Computed values

According to r2SCAN+D4, CuPt-ordered Ga2PAs (R3m) has a unit cell volume (hexagonal axes) of 254.5 Å³ and a number of atoms in the cell of 12.
According to PET-MAD-S 1.6 (machine-learned potential), Zn3SiTe (Pmmm) (remark: doubtful: it relaxed to a cell whose proportions differ from the given one's by over 8%) has a unit cell volume of 111.9 Å³ and a number of atoms in the cell of 5.
According to PBEsol, Cd2Hg2SSeTe2 (Cmm2, no. 35) has a unit cell volume (16 atoms) of 486.2 Å³ and a volume per atom of 30.38 Å³.
According to r2SCAN+U, Cr2UO6 (P-31m, no. 162) has a unit cell volume of 100.3 Å³ and a number of atoms in the cell of 9.
At the LDA level, ZnCd2Hg3S3Te3 (Cm) shows a unit cell volume of 669.4 Å³, a number of atoms in the cell of 24 and a volume per atom of 27.89 Å³.
At the MACE-MPA-0 (machine-learned potential) level, KRuO3 (Pm-3m, no. 221) shows a unit cell volume (5 atoms) of 61.29 Å³ and a volume per atom of 12.26 Å³.
At the HSE06 level, Pb4SSe2Te (R3m) shows a unit cell volume (hexagonal axes) of 716.5 Å³ and a number of formula units Z of 3.
At the r2SCAN+SOC level, Sc2PbSb (Cmcm, no. 63) shows a unit cell volume (16 atoms) of 404.4 Å³.
At the SevenNet-0 (machine-learned potential) level, CsTaS3 (P63mc) shows a unit cell volume (Z = 2) of 298.6 Å³.
At the PBEsol level, BaGa2Al2 (Imm2, no. 44) shows a unit cell volume (Z = 2) of 224.5 Å³.
According to HSE06, Sr2MnZnO2Se2 (Cm) has a unit cell volume (Z = 2) of 339.8 Å³.
According to MACE-MPA-0 (machine-learned potential), Zr2CuAs4 (P-4m2) has a unit cell volume of 129.1 Å³, a number of atoms in the cell of 7 and a volume per atom of 18.44 Å³.
At the SevenNet-0 (machine-learned potential) level, Cs4BeAs2 (R-3m, no. 166) shows a unit cell volume (hexagonal axes, 21 atoms) of 919.8 Å³.
At the PBEsol level, Be5Zr (P6/mmm, no. 191) shows a unit cell volume (Z = 1) of 61.29 Å³.
At the SevenNet-0 (machine-learned potential) level, Mn4N (Pm-3m) shows a unit cell volume (Z = 1) of 52.50 Å³.
At the r2SCAN level, aragonite CaCO3 (Pnma) shows a unit cell volume (Z = 4) of 224.2 Å³.
According to PET-OMat-S (machine-learned potential), GaBAsSb (R3m) has a unit cell volume (hexagonal axes, 12 atoms) of 252.5 Å³.
According to PBEsol, tetragonal potassium superoxide has a unit cell volume of 97.98 Å³ and a number of atoms in the cell of 6.
According to PET-OMat-S+D3(BJ) (machine-learned potential), ZrSnS2Se2 (P-3m1, no. 164) has a unit cell volume (Z = 2) of 284.0 Å³ and a volume per atom of 23.67 Å³.
According to r2SCAN, Ca3CrN3 (P63/m) has a unit cell volume of 227.9 Å³ and a number of formula units Z of 2.
According to r2SCAN+rVV10, CsMgCl3 (P63/mmc) has a unit cell volume (Z = 2) of 274.0 Å³.
At the r2SCAN level, MnPd5Hg2 (C2/m, no. 12) shows a unit cell volume (Z = 4) of 519.4 Å³ and a volume per atom of 16.23 Å³.
At the RPBE level, Na2Mg(CO3)2 (R-3) shows a unit cell volume (hexagonal axes, Z = 3) of 381.2 Å³.
According to MACE-MPA-0+D3(BJ) (machine-learned potential), InAlGa2Se6 (Cm, no. 8) has a unit cell volume of 469.7 Å³ and a number of formula units Z of 2.